Simulation summary

Crystal & Symmetry & Method & Remark & Result \\
\hline
Ca$_7$HgHf$_{12}$O$_{32}$ & Cm & G0W0 with the Bethe-Salpeter equation (from r2SCAN) & - & calculated G0W0+BSE optical gap 4.27 eV; calculated electron–hole binding energy counted in the optical gap E$_{opt}$ 1.01 eV \\
In$_2$AlN$_3$ & Cmc2$_1$ & G0W0 with the Wannier-Mott model (from r2SCAN) & with the binding by the Wannier-Mott model & calculated G0W0+BSE optical gap 2.16 eV; lowest G₀W₀-BSE excitation energy at Q = 0 2.16 eV \\